Computed values

According to G0W0@r2SCAN, before the exciton, MgBO2F (space group P21/c) has a calculated E$_g$ (G0W0, no excitonic correction) of 10.80 eV.
According to G0W0@r2SCAN, before the exciton, C1 N2 Sr1 (space group C2/m) has a calculated E$_g$ (G0W0, no excitonic correction) of 6.07 eV.
According to G0W0@r2SCAN, before the exciton, barium yttrium niobium oxide (Ba$_2$YNbO$_6$) (space group Fm$\bar{3}$m) has a calculated E$_g$ (G0W0, no excitonic correction) of 4.95 eV.